DFT (r2SCAN) run on Fe4YP2 (P42/mnm, tetragonal) finished: unit cell volume (14 atoms) = 194.3 Å³
r2SCAN+rVV10 run on RhTeCl (C2/m) finished: unit cell volume = 279.3 Å³, number of atoms in the cell = 12, volume per atom = 23.27 Å³
DFT (r2SCAN) run on GaZn2Ti (P4/mmm, tetragonal) finished: unit cell volume = 58.60 Å³, number of formula units Z = 1
r2SCAN+rVV10 run on Al2O2Se (I4/mmm, tetragonal) finished: unit cell volume (10 atoms) = 122.3 Å³, volume per atom = 12.23 Å³